Formula	Space group	Functional	Width of hyperbolic range [eV]	Mean interband ε2 from 800 to 2500 nm
Y2RhIr3Ga4	P-4m2	r2SCAN meta-GGA	0.00	33
tetragonal Pd12Cu3Ag	P4/mmm	r2SCAN meta-GGA	0.00	35
tetragonal Y2Cu3AuGa4	P-4m2	r2SCAN meta-GGA	0.00	28
orthorhombic LaNi5B2	Immm	r2SCAN meta-GGA	0.00	40
orthorhombic LaRhGa2	Cmmm	r2SCAN meta-GGA	0.00	32
tetragonal Ba2Pd3CuSn4	P-4m2	r2SCAN meta-GGA	0.00	32
RbZn2F6	P-31m	r2SCAN meta-GGA	0.34	1.6
tetragonal Ba2Au4GaSn3	P-4m2	r2SCAN meta-GGA	0.00	26